Calculated properties

## O3-cobalt(IV) oxide
r²SCAN+U+rVV10 results
interlayer sliding barrier: 1.51 meV Å⁻²
interlayer sliding barrier (at the harder gap if there are two): 1.51 meV Å⁻²

## rhombohedral moly disulfide
rev-vdW-DF2 results
interlayer sliding barrier: 1.90 meV Å⁻²
interlayer sliding barrier (at the harder gap if there are two): 1.90 meV Å⁻²